Simulation summary

[r2SCAN meta-GGA] tetragonal Hf2Pd3Zn (P4mm, tetragonal): C11 = 197 GPa, C12 = 156 GPa, C13 = 116 GPa, C33 = 279 GPa, C44 = 60.7 GPa, C66 = 111 GPa
[r2SCAN meta-GGA] Ni4PdPt (C2/m): C11 = 336 GPa, C12 = 171 GPa, C13 = 113 GPa, C22 = 309 GPa, C23 = 149 GPa, C33 = 366 GPa
[r2SCAN meta-GGA] monoclinic lithium erbium tetraphosphate (LiErP4O12) (C2/c, monoclinic): C11 = 133 GPa, C12 = 37.1 GPa, C13 = 38.4 GPa, C22 = 144 GPa, C23 = 9.7 GPa, C33 = 120 GPa
[r²SCAN+rVV10] monoclinic HfIn2S3 (P21/m, monoclinic): C44 = 25.2 GPa, C55 = 15.3 GPa, C66 = 6.3 GPa, C15 = 7.0 GPa, C25 = -0.5 GPa, C35 = 8.8 GPa
[r²SCAN+rVV10] triclinic C12H17NO3S (P-1, triclinic): C45 = -0.2 GPa, C46 = -0.3 GPa, C56 = 0.3 GPa
[r²SCAN+U] monoclinic Mn4O13Sr7 (P21/c, monoclinic): C11 = 194 GPa, C12 = 63.6 GPa, C13 = 62.2 GPa, C22 = 161 GPa, C23 = 41.9 GPa, C33 = 149 GPa
[r2SCAN meta-GGA] tetragonal Pt2Si2Y (P4/nmm, tetragonal): C11 = 242 GPa, C12 = 95.3 GPa, C13 = 150 GPa, C33 = 245 GPa, C44 = 66.9 GPa, C66 = 9.8 GPa
[r2SCAN meta-GGA] monoclinic Al2CaO6Si (Cc, monoclinic): C46 = 11.8 GPa